Simulation summary

| Compound | Symmetry | System | Method | Remark | Result | observed |
|---|---|---|---|---|---|---|
| CuGaSnSe4 | I-4 | - | r2SCAN meta-GGA | - | calculated VBM–CBM gap 0.8 eV | CuGaSnSe4 (tetragonal): band gap 1.42 eV |
| PdGeSbO6 | C2/c | - | HSE06 hybrid DFT | - | magnitude of the largest Pd magnetic moment within atomic spheres 0.64 Bohr magnetons | - |
| Mn2AlGe | P4/mmm, No. 123 | - | r2SCAN meta-GGA | - | net magnetization μ₀M with unconstrained spin directions 0.00 T; energy of the FM state above the lowest magnetic order (collinear or noncollinear) 147 meV per magnetic atom | - |
| MgNbIrNi | F-43m | - | r2SCAN meta-GGA | - | density of states N(E) averaged over approximately EF ± 0.2 eV 0.741 states/eV per atom; mean magnitude of the group velocity on the Fermi surface 3.462 10⁵ m/s; ħω_p (directional average) 4.209 eV; direction-averaged ρλ 10.80 10⁻¹⁶ Ω m² | - |
| La5SeS4 | Immm | - | r²SCAN+rVV10 | - | DOS(EF) 0.58 per eV per atom | - |
| ScNiIrGa | I-4m2, No. 119 | - | r2SCAN meta-GGA | - | DOS(EF) 0.31 per eV per atom | - |
| Sc2IrAl3 | R-3m | - | r2SCAN meta-GGA | - | average Bader volume per Sc atom 11.8 Å3; average Bader volume per Ir atom 36.0 Å3; average Bader volume per Al atom 14.2 Å3 | - |
| Mg3Zn2In2 | C2/m | - | r2SCAN meta-GGA | metallic, and in good metals electrons carry most of the heat | K/G 2.14; longitudinal wave velocity 4.02 km s⁻¹; S-wave velocity VS 2.16 km s⁻¹; average elastic wave velocity vm 2.41 km s⁻¹; Debye temperature 261 K; minimum lattice thermal conductivity 0.61 W/mK | - |
| hexagonal CuAlO2(10-10) covered by cubic AlP(100), lattice match 2 | - | - | r²SCAN+rVV10 | - | minimum distance across the interface d_min 1.78 Å | - |
| Sc3Ir2Ag | P4/mmm, No. 123 | - | r2SCAN meta-GGA | - | elastic tensor component C11 232 GPa; elastic tensor component C12 83.4 GPa; elastic tensor component C13 96.9 GPa; elastic tensor component C33 163 GPa; elastic tensor component C44 65.7 GPa; elastic tensor component C66 53.0 GPa | - |
| Sr2CuZnO2Se2 | P3m1 | at 300 K | r2SCAN meta-GGA | - | frequency ω at which the normalized cumulative κL of 100 nm grains reaches 50% 66 1/cm; frequency ω at which the normalized cumulative κL of 100 nm grains reaches 90% 134 1/cm | - |
| Pm-3m LaPb3(110) on P4/nmm LaCuOSe(100) | - | - | r²SCAN+rVV10 | - | minimum distance across the interface d_min 2.34 Å; dipole potential step across the interface 0.50 eV | - |
| Mn2O3F | C2 | - | r²SCAN+U | - | bulk resistivity times mean free path along the axis where the product is largest 265 ×10⁻¹⁶ Ω m²; transport spin polarization 100 % | - |
| LuScTa2O8 | P2 | +1.5% biaxial strain in the (100) plane | r2SCAN meta-GGA | - | distance from Sc to its farthest first-shell neighbor 2.207 Å; (100) out-of-plane strain -1.546 % | - |
| CaAl2Te2Se2 | Pnc2, No. 30 | - | r²SCAN+D4 | - | mean clamped-ion dielectric constant 6.046; polarization-averaged long-wavelength refractive index 2.459 | - |
| TaNiIr | Cmcm, No. 63 | - | r2SCAN meta-GGA | - | cell volume per atom 15 Å^3/atom | - |
| Cs4Pt3S5 (0001) surface | R-3c, No. 167 | - | r2SCAN meta-GGA | - | surface energy 0.1 J m-2 | - |
| Pt12AlSn3 | P4/mmm, No. 123 | - | r2SCAN meta-GGA | - | unscreened plasma energy of the conduction electrons 2.08 eV; unscreened plasma energy (minimum over polarisation directions) 1.33 eV; lowest plasmon energy ħω_pl 22.53 eV; solar absorptance of an opaque sample 41 %; VLT (10 nm film) 10 %; hyperbolic window width 0.00 eV | - |
| Sr3SnSe4 | Pmm2, No. 25 | calculated at 300 K | r²SCAN+rVV10 | - | frequency at 50% cumulative lattice thermal conductivity 74 1/cm; frequency at 90% cumulative lattice thermal conductivity 134 1/cm | - |
| a-SiZrOxNy (Si:Zr = 75:25, O:N = 44:56) | - | - | r²SCAN with HSE06's shift | a learned potential made the glass | calculated Tauc gap 3.876 eV; n(633 nm) 1.998 | - |
| Ba2NiO3F | P4/nmm, No. 129 | - | PET-OMat-S (machine-learned potential) | - | bulk elastic modulus 77 GPa | - |
| Hf2Co3Cu4 | Fmmm, No. 69 | - | r2SCAN meta-GGA | - | d ln M/d ln V 1.27; modulus of hydrostatic compression 167 GPa | - |
| K3IrO4 | I4/mmm | - | r2SCAN meta-GGA | - | mean combined spin moment of each Ir atom and the polarization it induces 2 Bohr magnetons | - |
| Mg2CrSbO6 | P21/m | - | r²SCAN+U | - | elastic tensor component C44 83.9 GPa; elastic tensor component C55 104 GPa; elastic tensor component C66 93.5 GPa; elastic tensor component C15 0.7 GPa; elastic tensor component C25 -3.2 GPa; elastic tensor component C35 5.8 GPa | - |
| LiCrGe2O6 | C2/c, No. 15 | - | r²SCAN+U shifted to the HSE06 gap | - | E_onset (direct absorption, α = 1/μm) 4.75 eV; calculated absorption onset relative to the band gap 0.17 eV; E_onset (direct absorption, α = 10/μm) 6.26 eV; direct contribution to the absorption coefficient at 589 nm 0.00 per μm; ideal solar conversion efficiency of a 0.5 micron thick PV cell without phonon-assisted absorption 0.0 % | - |
| V2O5 | Pnma, No. 62 | - | r2SCAN meta-GGA | - | bulk elastic modulus 38 GPa | V2O5 (Pmmn): bulk modulus 50 GPa |
| TiMn2Ga5 | I4/mmm, No. 139 | - | r2SCAN meta-GGA | - | net magnetization 0.7 μB per atom | - |
| ErPt3 | Pm-3m | - | r2SCAN meta-GGA | - | small-sphere absorption in water over the 400–700 nm range 7.6 μm²/μm³; small-sphere absorption in water over the 700–1350 nm range 5.9 μm²/μm³ | - |
| LiNpVO6 | P-1, No. 2 | 237Np Mössbauer parameters | r2SCAN meta-GGA | - | average Mössbauer isomer shift (IS) referenced to NpAl2 -52 mm/s | - |
| Y2Ir5P2 | P4/mmm, No. 123 | neutral P interstitial (P_i), 36-atom simulation cell | r2SCAN meta-GGA | - | greatest distance moved by any host atom 0.960 Å | - |
| LiRuF6 | R-3 | - | r2SCAN meta-GGA | - | cell volume per atom 12 Å^3/atom | - |
| NiSi2P3 | Cm, No. 8 | Cm configuration | DFT-LDA | - | density of states N(E) averaged over approximately EF ± 0.4 eV 0.317 states/eV per atom | - |